| Compound | Space group | Method | Colour CIELAB (L*) | Colour CIELAB (a*) | Colour CIELAB (b*) | Colour CIELAB (C*) |
|---|---|---|---|---|---|---|
| Y2MgIr4Si3 | P-4m2 | r2SCAN | 75 | 3 | -4 | 5 |
| Y3Ni2Rh7 | R-3m | r2SCAN | 85 | 2 | 5 | 5 |
| CaLaNiAu | Amm2 | r2SCAN | 79 | 0.00 | 3 | 3 |
| YMg2Ag3 | P4/mmm | r2SCAN | 85 | -2 | 12 | 12 |
| VNiRhIr | Pmmm | r2SCAN | 87 | 0.00 | 2 | 2 |
| ZrIrIn | P-62m | r2SCAN | 77 | -1 | -1 | 2 |
| Pd4Cu3Te | Fmmm | r2SCAN | 81 | -1 | 8 | 8 |
| TiTa2Ru | I4/mmm | r2SCAN | 79 | 1 | -1 | 2 |
| Ba2Mg6PdGa | R-3m | r2SCAN | 83 | -1 | 3 | 3 |
| La2Pd4AuSi3 | P-4m2 | r2SCAN | 75 | 4 | 0.00 | 4 |
| NdCuIn | P-62m | r2SCAN | 78 | -4 | 6 | 7 |
| Zr4InGeN2 | P-6m2 | r2SCAN | 78 | 1 | 0.00 | 1 |
| Ag2IrO5 | C2/c | r2SCAN | 78 | 0.00 | 15 | 15 |
| Mg4Rh7As6 | Im-3m | r2SCAN | 77 | 7 | -2 | 7 |
| ZrPt | Cmcm | r2SCAN | 75 | 2 | 2 | 3 |
| La2Cu3Zn4Ga | P-4m2 | r2SCAN | 83 | 4 | 3 | 5 |